Simulation summary

Within DFT-PBEsol, Mn3CoPtNi (space group P4mm) is found to have a spin polarisation of the electronic states near the Fermi level of 19.22 % and a maximum spin magnetic moment on a single atom of 3.498 Bohr magnetons.

Cs₂KVI₆ (space group Fm3̄m) was studied in DFT-PBEsol, where its spin polarisation of the electronic states near the Fermi level equals 100 % and its maximum spin magnetic moment on a single atom equals 1.905 Bohr magnetons.

Within DFT-r2SCAN, Mo on the Ni site in L12 MnNi$_3$ (on 1 of 24 sublattice sites) (remark: doubtful) is found to have a spin polarisation of the electronic states near the Fermi level of -28.94 %, a total magnetic moment per cell of 42 Bohr magnetons and a maximum spin magnetic moment on a single atom of 3.625 Bohr magnetons.

Within DFT-r2SCAN, Gd substituting for La in LaCoC (space group P42/mmc) (1 in 8) is found to have a spin polarisation of the electronic states near the Fermi level of -35.01 % and a maximum spin magnetic moment on a single atom of 6.973 Bohr magnetons.

Within DFT-r2SCAN, Dy2ScInO (space group P4/mmm) is found to have a spin polarisation of the electronic states near the Fermi level of -66.50 % and a maximum spin magnetic moment on a single atom of 4.502 Bohr magnetons.

A (001) surface slab of intermetallic CoPt (approx. thickness 7 Å, Rh instead of the outermost Pt) was studied in DFT (LDA), where its spin polarisation of the electronic states near the Fermi level equals -14.54 % and its maximum spin magnetic moment on a single atom equals 1.671 Bohr magnetons.

rhombohedral MgCr$_5$TeSe$_7$ (space group #160) was studied in DFT-PBEsol, where its spin polarisation of the electronic states near the Fermi level equals 97.49 %, its maximum spin magnetic moment on a single atom equals 3.530 Bohr magnetons and its ΔE$_{mix}$ vs. F$\bar{4}$3m MgCr$_5$Te$_8$ and F$\bar{4}$3m MgCr$_5$Se$_8$ equals 12.78 meV per atom.

Within DFT-HSE06, Fe on the Mn site in L12 MnPt$_3$ (on 1 of 8 sublattice sites) is found to have a spin polarisation of the electronic states near the Fermi level of 10.44 %, a total magnetic moment per cell of 40.12 Bohr magnetons and a maximum spin magnetic moment on a single atom of 4.316 Bohr magnetons.

Within DFT-r2SCAN, a (11$\bar{2}$0)-oriented surface of rhombohedral AgCrTe$_2$ (silver chromium telluride) (space group #166) (3.9 Å thick film) is found to have a spin polarisation of the electronic states near the Fermi level of 100 % and a maximum spin magnetic moment on a single atom of 3.430 Bohr magnetons.

Rh4Fe (space group R-3m) was studied in TASK (remark: doubtful: the run may have ended in a false, metastable or unconverged electronic or spin state), where its spin polarisation of the electronic states near the Fermi level equals -13.38 % and its maximum spin magnetic moment on a single atom equals 3.236 Bohr magnetons.